Simulation summary

r²SCAN run on Sc5Pd2 in Cccm finished: B_0 = 83 GPa
r²SCAN+U run on Cs3MnF5 in I4/mcm finished: antiferromagnetic-to-paramagnetic transition temperature = 0.64 K, molecular-field ordering temperature = 0.88 K, Curie–Weiss θ = -0.72 K, magnon bandwidth W = 0.095 meV, largest spin-wave velocity = 0.048 km/s
r²SCAN+U run on hexagonal K2MnF6 finished: E_hull = 0.0 meV per atom, D_calc = 3.18 g/cm³; vs expt.: density 3.1 g/cm³ (hexagonal, X-ray diffraction)
r²SCAN+rVV10 shifted to the HSE06 gap run on C13H13F2IN2 in P-1 finished: long-wavelength refractive index = 1.80, high-frequency dielectric constant ε_∞ = 3.24, refractive index at 589 nm = 1.85, Δn (long-wavelength limit) = 0.384, birefringence (λ = 589 nm) = 0.437, Abbe number V_d = 22
rVV10 run on C8H2F4O4 in C2/m, at 4.5 GPa finished: cell volume per atom = 9.8 Å3/atom
r²SCAN+rVV10 with HSE06 band edges run on Ba2YAlSe5 in P-1, yttrium on the aluminum site (Y_Al) finished: emission FWHM at 300 K for electron capture in charge state +1 = 0.48 eV
r²SCAN run on Ti2GaC MAX phase finished: average linear thermal expansion coefficient at 300 K = 7.5 ppm/°C, mean α_L (300–1000 K) = 8.5 ppm/°C, full-QHA average linear expansion coefficient α at 300 K = 7.7 ppm/°C, thermodynamic Gruneisen parameter (300 K) = 1.35, thermal pressure coefficient γ_V at 300 K = 3.3 MPa/K, zero-point volume expansion = 0.56 % of volume
HSE06 run on Na3LiWO5 in P-1 finished: calculated band gap = 5.05 eV
r²SCAN run on Sr3In(BO3)3 in R-3 finished: pressure coefficient of the highest-frequency mode = 5.7 cm-1/GPa, Grüneisen parameter of the highest-frequency mode = 0.38, minimum Grüneisen coefficient of vibrational modes with wavenumbers of at least 50 cm-1 = -0.08, B_0 = 88 GPa
r²SCAN run on alpha-P3N5 in C2/c finished: Fröhlich effective mass for holes = 1.1 m_e, Fröhlich effective mass for electrons = 1.3 m_e
r²SCAN run on SrPt2B in P6222 finished: electronic density of states N(E_F) with SO coupling = 0.48 per eV per atom
r²SCAN+U run on K2Mn(SeO4)2·2H2O in P-1 finished: O a-axis RMS displacement at 298 K = 0.142 Å, rms displacement of O along the b axis at 298 K = 0.150 Å, u_rms,∥c(O, 298 K) = 0.160 Å
r²SCANh run on Mg16Sn15O45(NO3) in R3 (remark: the magnetic order is undecided) finished: largest atomic magnetic moment = 0.33 μ_B, μ_0M_s = 0.01 T
MACE-MPA-0 (machine-learned potential) run on SrAg2Sn3 in P6/mmm finished: cell volume per atom = 27.1 Å3/atom
HSE06 run on GaN, aluminum–lithium defect pair (Al_Ga–Li_Ga) finished: net spin magnetic moment m_s at defect charge 0 = 2 μ_B, net spin magnetic moment m_s at defect charge -1 = 1 μ_B, net spin magnetic moment m_s at defect charge -2 = 0 μ_B
HSE06 run on CdIn4P4Se in R3m finished: calculated direct gap E_g^dir = 1.25 eV, calculated band gap including spin-orbit coupling = 1.21 eV
r²SCAN run on LaCm3O4Cl4 in Amm2 finished: electron effective mass along the a axis = 1.2 m_e, electron mass parallel to the b-axis = 2.1 m_e, conduction-band effective mass along c = 3.4 m_e
r²SCAN+rVV10 run on Al3(PO4)2F3·7H2O in P-1 finished: elastic tensor component C11 = 105 GPa, elastic tensor component C12 = 29.1 GPa, elastic tensor component C13 = 48.1 GPa, elastic tensor component C22 = 77.2 GPa, elastic tensor component C23 = 35.7 GPa, elastic tensor component C33 = 141 GPa
r²SCAN+rVV10 run on Sr2Pd3Bi4 in I4/mmm finished: D(E_F) = 0.40 per eV per atom
r²SCAN run on GaVO4 in C2/m, neutral vacancy on the oxygen sublattice (v_O), site 4i at 0.14 0 1.0, O-rich finished: E_form = 3.21 eV
r²SCAN run on Sc4PS3 in I4/mmm (remark: metallic, and in good metals electrons carry most of the heat) finished: B/G ratio = 1.58, speed of longitudinal sound waves = 7.36 km/s, shear sound velocity = 4.31 km/s, mean acoustic wave velocity = 4.78 km/s, θ_D = 543 K, minimum phonon thermal conductivity = 1.3 W/m-K
r²SCAN+rVV10 run on Y5PdTe4 in I4/m finished: total spin moment M_spin with spin–orbit coupling (SOC) = 0.62 μB per formula unit
r²SCAN run on Y3Pt2Si2 in Cmcm, (010) slab, 2 Y (out of Y2Pt) termination above Pt (out of Y2Pt) and 2 Si finished: surface energy σ = 1.48 J m⁻²
r²SCAN run on FrAu2CuTe2 in C2/m (remark: without LO-TO splitting) finished: highest phonon wavenumber at q = 0 (without LO–TO splitting) = 252 cm⁻¹
r²SCAN with HSE06 band edges run on Bi3SbO7 in P-1, tin dopant on a bismuth site (Sn_Bi), site 2i at 0.26 0.54 0.37, in the growth that favours it most finished: formation energy at the VBM for charge state +1 = 0.36 eV, formation energy at the VBM for charge state 0 = 2.06 eV, formation energy at the VBM for charge state -1 = 3.53 eV
r²SCAN run on BaCuZnGe2 in I-4m2 finished: B_0 = 66 GPa
HSE06 run on Rb2CuCl2Br2 in Cmce finished: max. atomic spin moment m_s = 0.550 μ_B
r²SCAN run on FeAl3 in P42/mnm, at 600 K finished: frequency at which the normalised accumulated lattice thermal conductivity reaches 50% = 84 cm⁻¹, frequency at which the normalised accumulated lattice thermal conductivity reaches 90% = 237 cm⁻¹
r²SCAN+rVV10 run on Na(H2)(SH) in Pmc21 finished: hole DOS mass m_dh = 6.4 m_e, effective valence band density of states (300 K) = 4.1e+20 cm^-3, valence-band separation E_v1 − E_v2 = 0.00 eV
HSE06 run on Li2RhF6 in P42/mnm finished: calculated direct gap E_g^dir = 2.16 eV
r²SCAN run on Mg2CoNiGe2 in Ibam finished: mean net atomic charge of Mg from Bader analysis = 1.60 e, mean net atomic charge of Co from Bader analysis = -0.40 e, mean net atomic charge of Ni from Bader analysis = -0.50 e, mean net atomic charge of Ge from Bader analysis = -1.15 e
r²SCAN run on La2Pd3Cu2 in Cmcm finished: real part of the dielectric function at 633 nm = -0.80, imaginary permittivity ε″ at 633 nm = 16